Calculated properties

Formula  Case  Theory  Harmonic average of the effective mass of holes over crystal directions [mₑ]  Strain-induced change in total energy [meV atom⁻¹]  Applied uniaxial stress (σ > 0 for tension) [GPa]
NaCl-type CaS  under uniaxial strain of +2.4% in the [001] direction, other dimensions fixed  DFT (PBE)  0.506  4.790  2.619